Simulation summary

formula  space group  method  result
Y-Ru-Sn compound Y₃RuSn₃  C2/m  DFT-r2SCAN  energy above the ground-state hull 24 meV/atom; cohesion energy 4.79 eV/atom; DOS at the Fermi level 0.63 per eV per atom; bare Sommerfeld coefficient 10.43 mJ/(mol K²); ρ 6.84 g/cm³; formation energy with SOC -0.732 eV/atom
scandium indium gallium carbide (Sc₄InGaC₂)  P6̄m2  DFT-r2SCAN  energy above the ground-state hull 52 meV/atom; cohesion energy 5.23 eV/atom; DOS at the Fermi level 0.37 per eV per atom; bare Sommerfeld coefficient 6.96 mJ/(mol K²); ρ 4.51 g/cm³